At the DFT (LDA) level, BSi2As in No. 122 (-0.5% biaxial strain parallel to (100)) (remark: without LO-TO splitting) shows a highest zone-center phonon frequency of 760 cm-1.
According to r2SCAN+rVV10 with HSE06 band edges, a Ge (100) (Fd-3m)/MgSiAs2 (001) (I-42d) stack, lattice match 2 (remark: this method missed its lab check) has a valence offset (film less substrate) of 1.52 eV and a conduction offset (film less substrate) of 0.44 eV.